## tetragonal Cr2N [No. 141]
HSE results
mean density of states in a window of roughly ±0.2 eV centred on EF: 0.641 states/eV per atom

## TaTiGe2 [P2/m]
r²SCAN results
mean density of states in a window of roughly ±0.2 eV centred on EF: 0.465 states/eV per atom
average electron speed at the Fermi level: 5.052 10⁵ m/s
Drude ħω_p (rms average over x, y and z): 5.219 eV
product of resistivity and electron mean free path, averaged over directions: 11.84 10⁻¹⁶ Ω m²

## BaLa3Pd [Pm-3m]
DFT-LDA results
mean density of states in a window of roughly ±0.2 eV centred on EF: 2.363 states/eV per atom
modulus of rigidity (Hill average): 5.56 GPa
VRH Young's modulus: 15.89 GPa
elastic modulus C11: 52.69 GPa
elastic modulus C12: 29.09 GPa
elastic modulus C44: 3.18 GPa

## CaNiSn3 [I4mm]
HISS+SOC results
mean density of states in a window of roughly ±0.2 eV centred on EF: 0.247 states/eV per atom

## rhombohedral Si2GeSn [No. 160], at 8 GPa
OFR2 results
mean density of states in a window of roughly ±0.2 eV centred on EF: 0.081 states/eV per atom

## cubic CsKUBr6 [No. 216]
GGA-PBEsol results
remark: doubtful
mean density of states in a window of roughly ±0.2 eV centred on EF: 1.110 states/eV per atom
spin polarization around the Fermi energy: 100 %

## tetragonal TaPt2Ag [No. 139], using the HfPt2Ag cell parameters
HSE results
mean density of states in a window of roughly ±0.2 eV centred on EF: 0.366 states/eV per atom
average electron speed at the Fermi level: 2.378 10⁵ m/s

## rhombohedral Ti2CoNiSi2 [No. 160]
GGA-PBEsol results
mean density of states in a window of roughly ±0.2 eV centred on EF: 0.669 states/eV per atom